{"formula": "Al4MgSr", "sg": "Cmmm", "xc": "BEEF-vdW", "conventional cell volume [Å³]": 269.7, "number of atoms in the cell": 12, "volume per atom [Å³]": 22.47}
{"formula": "HfAg2RbF8", "sg": "C2/m", "xc": "r²SCAN", "conventional cell volume [Å³]": 442.1, "number of atoms in the cell": 24, "volume per atom [Å³]": 18.42}
{"formula": "Cr3KTe3", "sg": "P63/m", "xc": "PBE", "conventional cell volume [Å³]": 352.5, "number of atoms in the cell": 14, "volume per atom [Å³]": 25.18}
{"formula": "CaSrO2", "sg": "P4/mmm", "xc": "r²SCAN", "conventional cell volume [Å³]": 62.36, "number of atoms in the cell": 4}
{"formula": "RbSrBr3", "sg": "Pnma", "xc": "r²SCAN+rVV10", "conventional cell volume (Z = 4) [Å³]": 749.4, "volume per atom [Å³]": 37.47}
{"formula": "Pt6CrV", "sg": "P4/mmm", "xc": "PBEsol", "conventional cell volume [Å³]": 115.6, "number of formula units Z": 1, "volume per atom [Å³]": 14.45}
{"formula": "Zn3CdSeTe3", "sg": "Pmm2", "xc": "r²SCAN", "conventional cell volume (8 atoms) [Å³]": 228.8}
{"formula": "CaP2", "sg": "P21/m", "xc": "PBEsol", "conventional cell volume [Å³]": 116.3, "number of formula units Z": 2}
{"formula": "H5AsCl2", "sg": "Imm2", "xc": "r²SCAN+D3(BJ)", "conventional cell volume [Å³]": 303.6, "number of formula units Z": 2, "volume per atom [Å³]": 18.98}
{"formula": "SnMoN2", "sg": "Pmn21", "xc": "r²SCAN+rVV10", "conventional cell volume (8 atoms) [Å³]": 110.1}
{"formula": "Au2AgIn", "sg": "I-4m2", "xc": "PBEsol", "conventional cell volume (Z = 2) [Å³]": 142.6}
{"formula": "Sn2Cs2Se3", "sg": "P213", "xc": "r²SCAN", "conventional cell volume [Å³]": 1117, "number of atoms in the cell": 28, "volume per atom [Å³]": 39.88}
{"formula": "Be2SeTe", "sg": "I-42d", "xc": "GFN1-xTB (tight binding)", "conventional cell volume [Å³]": 307.5, "number of atoms in the cell": 16}
{"formula": "Sn9Ge3Si8", "sg": "C2", "xc": "PBEsol", "remark": "doubtful: it relaxed to a cell whose proportions differ from the given one's by over 8%", "conventional cell volume [Å³]": 1063, "number of formula units Z": 2}
{"formula": "SrBaCl4", "sg": "R-3m", "xc": "SevenNet-l3i5 (machine-learned potential)", "conventional cell volume (hexagonal axes) [Å³]": 567.4, "number of formula units Z": 3}
{"formula": "La6SiC2I6", "sg": "C2/m", "xc": "SevenNet-l3i5+D3(BJ) (machine-learned potential)", "conventional cell volume (Z = 2) [Å³]": 966.0}
{"formula": "RuScCa2O6", "sg": "Fm-3m", "xc": "LDA", "remark": "not the ground state; doubtful", "conventional cell volume (Z = 4) [Å³]": 469.9}
{"formula": "MoWSe3Te", "sg": "C2/m", "xc": "r²SCAN+D3(BJ)", "conventional cell volume [Å³]": 522.1, "number of formula units Z": 4}
{"formula": "PdTa2", "sg": "P4/nmm", "xc": "EAM (force field)", "conventional cell volume (Z = 2) [Å³]": 104.6}
{"formula": "HfVO4", "sg": "F222", "xc": "PET-OMat-S (machine-learned potential)", "conventional cell volume (Z = 4) [Å³]": 307.6}
{"formula": "Mo3Rh", "sg": "Fm-3m", "xc": "PET-OMat-S (machine-learned potential)", "conventional cell volume (16 atoms) [Å³]": 247.6, "volume per atom [Å³]": 15.47}
{"formula": "Na2CaUTe4", "sg": "P2/m", "xc": "r²SCAN+rVV10", "conventional cell volume (Z = 1) [Å³]": 255.0}
{"formula": "TaNbO4", "sg": "Cmmm", "xc": "PET-OMat-S (machine-learned potential)", "conventional cell volume [Å³]": 146.0, "number of atoms in the cell": 12}
{"formula": "CsCl-type AlRu", "xc": "revTPSS", "conventional cell volume (2 atoms) [Å³]": 26.44}